Q: What does r2SCAN+D3(BJ)-ATM give for NbCl5 [P2_1/c]?
A: The unit-cell volume is 709.4 Å³, the number of atoms in the cell is 24 and the volume per atom is 29.56 Å³.